Computed values

PET-OMAD-S+D3(BJ) (machine-learned potential) predicts that CdZn3S3Se in Cm has a lowest q = 0 optical phonon frequency ν_opt (minus sign if imaginary) of 44.75 cm-1.

r2SCAN meta-GGA predicts that PbLaBi3Nb2O11Te in P21 has a cell volume per atom of 15.6 A^3/atom.

r2SCAN meta-GGA gives Hf2PdAl3 in R-3m a formation energy per atom of -0.68 eV per atom.

r2SCAN meta-GGA gives Zr4Bi3 in I-43d a density of states at the Fermi level of 0.75 per eV per atom.

r2SCAN meta-GGA gives Ga2Te3 in R-3m (on the lattice of In2Te3) an average DOS within approximately ±0.2 eV of the Fermi level of 0.441 states/eV per atom.

r²SCAN+U predicts that MoP2O7 in Pa-3 has a magnetic moment per atom of 0.20 μB per atom.

r2SCAN meta-GGA gives MgGa2 in P6/mmm a V_zz at the Mg nucleus of -0.36 ×10²¹ V/m², a Mg quadrupolar asymmetry parameter η_Q of 0.00, a size of the Mg NMR quadrupolar coupling C_Q of 1.76 MHz, a highest pure quadrupole resonance frequency of magnesium of 0.527 MHz, a V_zz at the Ga nucleus of 4.36 ×10²¹ V/m² and a Ga quadrupolar asymmetry parameter η_Q of 0.00.

r2SCAN meta-GGA predicts that ScAg2Sn in P4/mmm has a D(E_F) with spin-orbit interaction of 0.48 per eV per atom.

r2SCAN meta-GGA predicts that HfZrTi2As2 in Cmmm has a formation energy per atom of -1.06 eV per atom.

r²SCAN+rVV10 predicts that C14H10Cl2O2 in P-1 has an energy above the hull (EAH) of 224 meV per atom, a crystal binding energy relative to isolated atoms of 5.15 eV per atom and a D_calc of 1.64 g/cm^3.

BEEF-vdW predicts that the (10-11) surface of Pt4Ag in R-3m (4.8 Å film) (remark: doubtful: it includes the strain energy of another functional's geometry) has a specific surface energy of 1.59 J/m2.

r²SCAN+rVV10 predicts that Sn4TeS3 in Pm (remark: without LO-TO splitting) has a maximum zone-center phonon frequency (no LO-TO splitting) of 280 cm-1.